[r2SCAN] Tb2Ni2In in P4/mbm, no. 127: plasma frequency = 3.89 eV, vF,rms = 4.45 ×10⁵ m/s, ρ0λ product = 15.5 ×10⁻¹⁶ Ω m², smallest intraband plasma frequency = 3.58 eV, maximum plasma frequency = 4.45 eV, figure of merit ρλ along the optimal transport axis = 12.8 ×10⁻¹⁶ Ω m²
[PBEsol] LaNaOS in P4/nmm, no. 129 (remark: without LO-TO splitting): highest-frequency Γ mode without LO–TO splitting = 477 1/cm
[PBEsol] Sc3Se2S2 in C2/m, no. 12, +2% strain along [010], no Poisson relaxation: density of states N(E) averaged over approximately EF ± 0.2 eV = 0.448 states/eV per atom, strain energy per atom = 2.987 meV/atom, longitudinal stress in uniaxial tension (+) or compression (−) = 2.330 GPa
[MACE-MPA-0 (machine-learned potential)] CoNi3 in R-3m, no. 166: bulk modulus = 222 GPa
[r2SCAN] Sr2CaSc2O6 in I4/mmm, no. 139: enthalpy of formation = -3.4 eV atom⁻¹
[r²SCAN+U] Na2CoPt2O6 in C2/m, no. 12: Co quadrupolar coupling constant CQ (absolute value) = 114 MHz, highest NQR transition frequency for Co = 24.3 MHz
[r2SCAN] RaFe2S3 in Amm2, no. 38: net magnetization = 0.0 μB/atom
[SevenNet-0 (machine-learned potential)] HfCuCd in P-62m, no. 189 (remark: doubtful: it relaxed to a cell whose proportions differ from the given one's by over 8%): elastic modulus C44 = 33.95 GPa, Poisson's ratio (Voigt–Reuss–Hill average) = 0.428, longitudinal acoustic velocity (polycrystalline average) = 3.584 km s⁻¹, transverse acoustic velocity vT in polycrystalline form = 1.273 km s⁻¹, Debye temperature from elastic constants = 164.3 K
[r²SCAN with HSE06 band edges] BaCa2Si3O9 in P-1, no. 2, Ca monovacancy, 2i site at (0.27, 0.22, 0.49), under the growth conditions most favorable for the defect (remark: further charges may be stable): defect formation energy at mid-gap = 0.93 eV
[r2SCAN] Ti3Rh3Ga2 in R3m: titanium 3d density of states at the Fermi energy per eV per titanium atom = 0.18, rhodium 4d density of states at the Fermi energy per eV per rhodium atom = 0.15, gallium 4s density of states at the Fermi energy per eV per gallium atom = 0.003, gallium 4p density of states at the Fermi energy per eV per gallium atom = 0.070
[r2SCAN] Na2SnSiO4(CO3) in P21/m, no. 11: silicon electric field gradient (Vzz) = -1.15 ×10²¹ V/m², EFG asymmetry parameter η at the Si site = 0.35, carbon electric field gradient (Vzz) = 2.94 ×10²¹ V/m², EFG asymmetry parameter η at the C site = 0.46
[r2SCAN] SrSc2Mg9 in R-3m, no. 166 (remark: metallic, and in good metals electrons carry most of the heat): K/G = 1.44, longitudinal wave speed cL = 5.89 km s⁻¹, shear wave velocity = 3.53 km s⁻¹, average speed of sound = 3.91 km s⁻¹, Debye temperature = 396 K, κ_min = 0.83 W m-1 K-1
[r2SCAN] Co23B6 in Fm-3m, (100) surface, ending in half a plane of Co over B: γ_surf = 2.7 J/m²
[r²SCAN+rVV10 with HSE06 band edges] KTbS2 in R-3m, no. 166, Ba incorporated on the K sublattice, in the growth regime where the defect forms most readily: defect formation energy at the valence band maximum (q = +1) = -2.60 eV, defect formation energy at the valence band maximum (q = 0) = 0.54 eV
[r²SCAN+rVV10 shifted to the HSE06 gap] RbK3Pa2Se6 in C2/m, no. 12: n at 589 nm along the indicatrix axis 17° from the crystallographic c axis = 2.12, n(589 nm, E nearly ⊥ ac) = 2.28, refractive index at 589 nm for light polarized at 31° to a = 2.31
[LDA] Al4N3As in Pmm2, on the lattice of Ga4N3As: density of states N(E) averaged over approximately EF ± 0.2 eV = 0.100 states/eV per atom
[r2SCAN] BaZn2In in R3m: worst-axis resistivity scaling figure of merit ρ0 × λ = 30.9 ×10⁻¹⁶ Ω m²
[PET-OMAD-S (machine-learned potential)] Zr2TaRu6Zn3 in Cmmm, no. 65 (remark: without LO-TO splitting): highest-frequency Γ mode without LO–TO splitting = 239 1/cm
[r2SCAN] NbW3Se7Te in P3m1, -3% uniaxial strain along [1-100]: density of states N(E) averaged over approximately EF ± 0.4 eV = 0.254 states/eV per atom
[r2SCAN] KRbEu2O4 in P2/m, 1 + 1 superlattice: net magnetization = 1.5 μB/atom
[r2SCAN] chalcopyrite-type zinc tin diphosphide, (110)-oriented surface, P-terminated, with ZnSn beneath: out-of-plane displacement of outer phosphorus atoms (positive away from the slab centre) = 0.08 Å
[r²SCAN+rVV10 with HSE06 band edges] CuAlTe2(110)/InGaAs2(112) [zincblende (110)], fit 2 (remark: not checked against measurements): valence band offset ΔEv (positive if lower in InGaAs2) = -0.14 eV, conduction band offset ΔEc (positive if lower in InGaAs2) = 1.41 eV
[r2SCAN] Sc3PuS4 in R-3m, no. 166: width of the photon-energy range with hyperbolic dispersion = 0.00 eV, mean interband ε″ (800–2500 nm) = 30
[r2SCAN] MnRu5Ga6 in Immm, no. 71: mean Bader basin volume V_Bader of Mn = 11.5 Å^3, mean Bader basin volume V_Bader of Ru = 16.7 Å^3, mean Bader basin volume V_Bader of Ga = 11.4 Å^3
[HSE06+SOC] ZnIn3AsTe4 in P1, no. 1, mobile electrons: (PF/τ)_max (300 K) = 5.5 ×10¹⁰ W/(m K² s), (PF/τ)_max (600 K) = 20 ×10¹⁰ W/(m K² s), (PF/τ)_max (900 K) = 36 ×10¹⁰ W/(m K² s)
[r2SCAN] La2TiNiO6 in R-3, no. 148: mass per unit volume = 6.626 g cm⁻³, mean distance to the closest neighbouring atom = 2.052 Å, cell length a = 5.587 Å, c = 13.36 Å, ⟨d⟩ from the Ti site to its 6 NNs = 1.954 Å
[r²SCAN shifted to the HSE06 gap] RbHgBeF6 in C2, no. 5: nb(589 nm) = 1.31, refractive index na at 589 nm = 1.50, n (E ∥ c, λ = 589 nm) = 1.78
[rev-vdW-DF2] Al2CF2 in R-3m, no. 166: electron effective mass m* = 0.48 m0
[r2SCAN] CmPt2Sn in P63/mmc, no. 194: minimum Pt–Sn interatomic distance = 2.75 Å, nearest-neighbour distance d(Cm–Pt) = 3.04 Å
[r²SCAN+rVV10] Nd2BC in C2/m, no. 12: average Nd Bader charge = 1.16 e, average B Bader charge = 0.00 e, average C Bader charge = -2.32 e
[r2SCAN] K2ScPuO4 in P2/m, no. 10: distance to the convex hull = 40 meV/atom, cohesive energy Ec = 5.37 eV atom⁻¹, mass per unit volume = 5.78 g cm⁻³, DFT+SOC formation energy = -2.826 eV atom⁻¹
[r2SCAN] Cd4HgS2Se3 in R3m, no. 160: lowest zone-center optical phonon frequency (negative if imaginary) = 19.07 1/cm